[r²SCAN+U] tetragonal Co1 F6 Fe1 Ni1 (P4₂nm): Ni 3d orbital occupancy per atom = 8.1, centroid of the occupied Ni 3d PDOS (E_VBM = 0) = -3.85 eV, Co 3d orbital occupancy per atom = 7.1, centroid of the occupied Co 3d PDOS (E_VBM = 0) = -3.43 eV, Fe 3d orbital occupancy per atom = 6.1, centroid of the occupied Fe 3d PDOS (E_VBM = 0) = -3.22 eV
[r2SCAN meta-GGA] ScAgIn2 (P4/mmm): Sc 3d orbital occupancy per atom = 2.0, centre of gravity of the occupied Sc 3d states with respect to the Fermi energy = -1.46 eV, Ag 4d orbital occupancy per atom = 9.8, centre of gravity of the occupied Ag 4d states with respect to the Fermi energy = -5.00 eV, In 5s orbital occupancy per atom = 1.2, centre of gravity of the occupied In 5s states with respect to the Fermi energy = -5.62 eV
[r2SCAN meta-GGA] tetragonal Ag2 Cu1 S4 Sn1 (I4̄): Sn 5p orbital occupancy per atom = 2.0, S 3p orbital occupancy per atom = 4.8, centre of gravity of the occupied S 3p states with respect to the Fermi energy = -3.23 eV
[r2SCAN meta-GGA] orthorhombic Al1 Ge2 Ru3 (Cmmm): Ru 4d orbital occupancy per atom = 7.6, centre of gravity of the occupied Ru 4d states with respect to the Fermi energy = -2.52 eV, Al 3p orbital occupancy per atom = 1.9, centre of gravity of the occupied Al 3p states with respect to the Fermi energy = -4.37 eV, Ge 4s orbital occupancy per atom = 1.2, centre of gravity of the occupied Ge 4s states with respect to the Fermi energy = -9.92 eV